Simulation summary

When Ba4Al3Ge5 (P-6m2) is calculated with r2SCAN, the avg. Bader vol. (Ba) is 29.4 Å³, the avg. Bader vol. (Al) is 17.1 Å³ and the avg. Bader vol. (Ge) is 34.2 Å³.
When BaRhPdSi2 (I-4m2) is calculated with r2SCAN, the volume-normalized absorption cross section of a small nanosphere in water (400–700 nm) is 25 μm²/μm³ and the volume-normalized absorption cross section of a small nanosphere in water (700–1350 nm) is 7.7 μm²/μm³.
We ran r²SCAN shifted to the HSE06 gap on Cu$_3$Pr$_3$Sb$_4$ (I-43d) (remark: 4f levels left out) and found that its long-wavelength index of refraction is 4.67, its optical permittivity ε$_{opt}$ is 21.8, its n(589 nm) is 5.01, its photon energy hν at the 1 per micron onset of direct absorption is 0.73 eV, its computed onset energy in excess of the band gap E$_g$ is 0.27 eV and its photon energy hν at the 10 per micron onset of direct absorption is 1.32 eV.
We ran r2SCAN on BTaTi$_2$ (Cmcm) and found that its resistivity–mean free path product along the worst axis is 27.3 ×10⁻¹⁶ Ω m².
We ran LAK on Cd4Hg2SSe5 (P3m1) and found that its computed minimum vertical band gap is 0.531 eV.
When Al$_2$Lu$_6$O (Fm-3m) is calculated with PBEsol, the ΔH$_f$ is -0.81 eV per atom.
When CaCd$_2$ (Imma) is calculated with r2SCAN, the color coordinate L* is 86, the a* coordinate in CIELAB color space is -1, the b* is 4 and the C* (CIELAB color) is 4.
We ran r2SCAN on Cs$_2$HRbTe (P4/mmm) and found that its electron band mass is 0.43 mₑ.